Task: estimate the r²SCAN with HSE06's shift result for Se59As36Ge5 glass (remark: a learned potential made the glass).
Answer: refractive index (1550 nm) 2.739

Q: What does DFT-r2SCAN give for a (112)-oriented surface of Al16Ag15KTe8Se24 (#1) (remark: perhaps lowered by a distortion)?
A: The surface energy γ is 0.39 J/m².

Task: estimate the DFT-r2SCAN result for Zn5Ba (#191).
Answer: ε″ (interband, 0.5 eV) 43, ε″ (interband, 0.75 eV) 47, ε″ (interband, 1 eV) 35, ε″ (interband, 1.25 eV) 33, ε″ (interband, 1.5 eV) 26 and ε″ (interband, 2 eV) 28

Q: What does DFT-r2SCAN give for RhPd4Pt3 (Pmm2)?
A: The ωp is 5.84 eV, the rms Fermi velocity ⟨v_F²⟩^(1/2) is 3.84 ×10⁵ m/s, the ρ0 × λ is 7.01 ×10⁻¹⁶ Ω m², the minimum plasma frequency is 4.95 eV, the maximum plasma energy ħω_p is 6.71 eV and the electrical resistivity times electron mean free path (ρ·λ) for transport along the best axis is 5.17 ×10⁻¹⁶ Ω m².

Q: What does r²SCAN+rVV10 give for CuSnSb2 (I-42d)?
A: The Cu 3d electron count per atom (filled states) is 9.7, the normalized first moment of the occupied Cu 3d projected density of states about EF is -3.02 eV, the Sn 5s electron count per atom (filled states) is 1.4, the normalized first moment of the occupied Sn 5s projected density of states about EF is -7.59 eV, the Sn 5p electron count per atom (filled states) is 2.4 and the Sb 5s electron count per atom (filled states) is 1.7.

Task: estimate the r²SCAN+rVV10 result for BaCaGeS4 (P21/m).
Answer: energy above the ground-state hull 11 meV atom⁻¹, cohesive energy (E_coh) 4.64 eV per atom and D_calc 3.57 g/cm^3

Q: What does DFT-r2SCAN give for Nb4Ti3Ba2O18 (#14)?
A: The energy above the ground-state hull is 0.0 meV atom⁻¹, the cohesive energy (E_coh) is 6.71 eV per atom and the D_calc is 5.21 g/cm^3.

Q: What does DFT-r2SCAN give for Ta2O5 (#8)?
A: The electron effective mass mn* (density of states) is 4.8 m_0, the NC (300 K) is 2.6e+20 per cm³, the energy separation between the two lowest conduction bands is 0.30 eV, the hole mass is 3.3 m_0, the m*_DOS,h is 5.1 m_0 and the effective density of states at the valence band edge at 300 K is 2.8e+20 per cm³.

Q: What does DFT-HSE06 give for Ge5SSeTe3 (#8) (+1% (001) biaxial strain)?
A: The length of lattice vector a is 7.675 Å, the lattice parameter b is 4.100 Å, the c-axis lattice parameter is 16.46 Å, the D_calc is 5.525 g/cm^3, the nearest-neighbor distance averaged over all atoms is 2.647 Å and the shortest Te–neighbor distance in the first coordination shell is 2.787 Å.

Task: estimate the DFT-r2SCAN result for Al2B5 (#47) (without spin polarization).
Answer: mean atomic volume 8.8 A^3/atom

Q: What does r²SCAN+rVV10 give for ZnY8Te4Se3 (#166)?
A: The bulk elastic modulus is 69 GPa.

Task: estimate the DFT-r2SCAN result for Rb2HfO4H2 (#12).
Answer: average net Bader charge per Rb atom 0.85 e, average net Bader charge per Hf atom 2.66 e, average net Bader charge per O atom -1.37 e and average net Bader charge per H atom 0.55 e